Computed values

[r2SCAN meta-GGA] YWO4 (Cmmm, #65), (010) plane strained biaxially by +3%: d_max from W to its first coordination shell = 2.072 Å, (010) out-of-plane strain = -1.442 %